{"compound": "LaSO", "space_group": "#64", "system": "biaxial ε∥ = -1.2%, (010) plane", "method": "r2SCAN meta-GGA", "longest S–X distance (X = first-shell neighbor) [Å]": 2.088, "perpendicular strain ε⊥ along the (010) normal [%]": 0.889}